| compound | symmetry | theory | remark | compression modulus [GPa] |
|---|---|---|---|---|
| monoclinic AsSe2 | C2/m, No. 12 | r2SCAN+rVV10 | - | 30 |
| Zr2RhHg | P4/mmm | PET-OMat-S (machine-learned potential) | doubtful: the cell is unstable against strain in DFT | 113 |